Computed values

Formula, Symmetry, Case, Functional, Result
Sr2Al2TiGeO6(BO3)2, P-3, -, HSE06, theoretical band gap 4.37 eV
ordered ZnS0.5Se0.5, Cm, +0.5% uniaxial strain along [100], r2SCAN, lattice constant a 14.55 Å; lattice constant b 3.899 Å; lattice constant c 6.758 Å; density 4.744 g/cm³; mean distance to the nearest neighbour 2.369 Å; shortest distance from S to its first shell of neighbours 2.332 Å
EuZn, Pm-3m, -, r2SCAN, wavelength (dip in reflectance) 530 nm; reflectance (dip in reflectance) 46 %
CaCuSb, P63/mmc, native Ca interstitial, r2SCAN with HSE06 band edges, transition level above valence band (+2/+1) 0.03 eV; transition level below conduction band (+2/+1) 0.26 eV; transition level above valence band (+1/0) 0.18 eV; transition level below conduction band (+1/0) 0.11 eV
NiAgCu2In8, C222, "Cd substituting for Cu (next to 8 In and 2 Ni), 1 in 6", r2SCAN+rVV10, substitution energy 0.49 eV
Hf2B2N, R-3m, -, PBEsol, bulk modulus 268 GPa
Ba2Ag2Te3, C2/m, (100) surface, r2SCAN+rVV10, surface energy 0.44 J/m²
YFe6Ga6, Immm, "(011) surface, ending in 2 Ga over Fe", r2SCAN, work function 4.67 eV
TaV2Mo6, P-1, -, r2SCAN, mean Bader basin volume (Ta) 16.0 Å³; mean Bader basin volume (V) 11.7 Å³; mean Bader basin volume (Mo) 16.4 Å³
Ba2CuTeO6 (111), P-1, "outermost layer Ba, subsurface O", r2SCAN, outer atoms move out from slab middle (Ba) -0.30 Å
YZrRh, Pnma, -, r2SCAN, resistivity times mean free path along worst axis 30.2 ×10⁻¹⁶ Ω m²
Pt2CuAl, I4/mmm, -, PBEsol, lowest optical phonon at the zone centre (negative if imaginary) 95.38 cm⁻¹; resistivity from phonons at 300 K (in the basal plane) 5.230 μΩ cm; resistivity from phonons at 300 K (along c) 3.075 μΩ cm; electron-phonon coupling constant λ 0.169; electrons' mean free path at 300 K 27.66 nm
Ti2NiPtCu2Al2, P-4m2, -, r2SCAN, resistivity times mean free path along worst axis 22.6 ×10⁻¹⁶ Ω m²
ordered GaAs0.75P0.25, P-43m, n-type conduction, HSE06 + SOC, highest power factor over relaxation time (300 K) 20 ×10¹⁰ W/(m K² s); highest power factor over relaxation time (600 K) 61 ×10¹⁰ W/(m K² s); highest power factor over relaxation time (900 K) 120 ×10¹⁰ W/(m K² s)
Ba2BiSbO6(11-20) [R-3] on a NbFeSb(110) [F-43m] substrate, -, -, r2SCAN+rVV10, work of separation 2.42 J/m²; shortest distance across 1.91 Å; interface dipole -0.248 eV
CaPd2Si2, P4/nmm, -, r2SCAN, elastic constant (C11) 169 GPa; elastic constant (C12) 62.2 GPa; elastic constant (C13) 102 GPa; elastic constant (C33) 164 GPa; elastic constant (C44) 47.3 GPa; elastic constant (C66) 28.9 GPa